First-principles data

| formula | symmetry | theory | minimum direct gap minus fundamental gap from HSE06 with spin-orbit coupling [eV] | spin–orbit lowering of the HSE06 gap E_g [eV] |
|---|---|---|---|---|
| AgAu2TaTe4 | Pma2 | HSE06 with spin-orbit coupling | 0.00 | 0.16 |
| Cu2S | #96 | HSE06 with spin-orbit coupling | 0.15 | 0.01 |